DFT results

* MgSO4 in Cmcm: DFT (r2SCAN) ΔE(VB1–VB2) 0.00 eV
* Nb6ON5 in No. 139: rMS-RPBEl cell volume per atom 12.7 Å³ per atom
* Ca2Rh3PdGe4 in No. 115: DFT (r2SCAN) electron occupation of the 4p subshell per germanium atom 2.9, DOS-weighted average of E − EF over occupied Ge 4p states -3.56 eV
* CaMnSe2O8 in No. 12: hybrid DFT (HSE06) calculated Eg 4.07 eV